DFT results

Crystal	Space group	System	Functional	CBM depth below vacuum [eV]
Cu3VSeS3	R3m	(02-21) facet, top layer V, then 2 S, from the bulk band edges	r2SCAN meta-GGA	3.3
Hf7ZrO16	P1	(001) facet, top layer 2 O, then 2 O, 2 Hf and HfZr, from the bulk band edges	r2SCAN meta-GGA	3.1
foordite SnNb2O6	-	(110) facet, top layer O, then Sn, half a plane of O, Nb, 2 O and O, from the bulk band edges	HSE06 hybrid DFT	3.5
Al2Ge2O7	P2_1/c	(001) facet, top layer half a plane of O, then O, from the bulk band edges	r2SCAN meta-GGA	4.7